Computed values

With r2SCAN+rVV10, we obtain for Ba5P9 (space group Fdd2, no. 43) a rms displacement at 298 K (Ba, a) of 0.125 Å, a rms displacement at 298 K (Ba, b) of 0.116 Å, a rms displacement at 298 K (Ba, c) of 0.118 Å, a rms displacement at 298 K (P, a) of 0.114 Å, a rms displacement at 298 K (P, b) of 0.127 Å and a rms displacement at 298 K (P, c) of 0.142 Å.
Calculations on Li4(OH)3Br (space group P21/m) with r²SCAN yield a rms displacement at 298 K (Li, a) of 0.137 Å, a rms displacement at 298 K (Li, b) of 0.148 Å, a rms displacement at 298 K (Li, c) of 0.157 Å, a rms displacement at 298 K (O, a) of 0.125 Å, a rms displacement at 298 K (O, b) of 0.135 Å and a rms displacement at 298 K (O, c) of 0.144 Å.
With r2SCAN+rVV10, we obtain for ZnC2O4N4H6 (space group Pc) a rms displacement at 298 K (O, a) of 0.147 Å, a rms displacement at 298 K (O, b) of 0.139 Å, a rms displacement at 298 K (O, c) of 0.131 Å, a rms displacement at 298 K (N, a) of 0.130 Å, a rms displacement at 298 K (N, b) of 0.118 Å and a rms displacement at 298 K (N, c) of 0.133 Å.
Calculations on Han purple (BaCuSi2O6) (space group I41/acd, no. 142) with r²SCAN yield a rms displacement at 298 K (O, c) of 0.123 Å and a rms displacement at 298 K (O, perpendicular to c) of 0.109 Å.
With r²SCAN, we obtain for SrGeTeO6 (space group P312, no. 149) a rms displacement at 298 K (O, c) of 0.088 Å and a rms displacement at 298 K (O, perpendicular to c) of 0.081 Å.
Calculations on La6O8Se (space group R-3, no. 148) with r²SCAN yield a rms displacement at 298 K (La, c) of 0.091 Å, a rms displacement at 298 K (La, perpendicular to c) of 0.082 Å, a rms displacement at 298 K (O, c) of 0.128 Å, a rms displacement at 298 K (O, perpendicular to c) of 0.104 Å, a rms displacement at 298 K (Se, c) of 0.075 Å and a rms displacement at 298 K (Se, perpendicular to c) of 0.079 Å.
With r²SCAN, we obtain for La2RhIn8 (space group P4/mmm) a rms displacement at 298 K (La, c) of 0.079 Å, a rms displacement at 298 K (La, perpendicular to c) of 0.077 Å, a rms displacement at 298 K (Rh, c) of 0.088 Å, a rms displacement at 298 K (Rh, perpendicular to c) of 0.079 Å, a rms displacement at 298 K (In, c) of 0.104 Å and a rms displacement at 298 K (In, perpendicular to c) of 0.108 Å.
With r²SCAN, we obtain for Ba2La2O5 (space group Pnma, no. 62) a rms displacement at 298 K (O, a) of 0.129 Å, a rms displacement at 298 K (O, b) of 0.126 Å and a rms displacement at 298 K (O, c) of 0.121 Å.